1. AlGa3P2As2 in R3m: PET-OMat-S (machine-learned potential) conventional cell volume (hexagonal axes) 534.3 Å³, number of atoms in the cell 24
2. Cu4Cd3PbBi4 in #215: DFT-PBEsol unit cell volume 273.8 Å³, number of atoms in the cell 12, volume per atom 22.82 Å³
3. In2AlAsSb2 in #156: PET-OMat-S (machine-learned potential) conventional cell volume (Z = 2) 384.1 Å³
4. Hf2S3Se in C2/m: rev-vdW-DF2 cell volume 561.0 Å³, number of formula units Z 4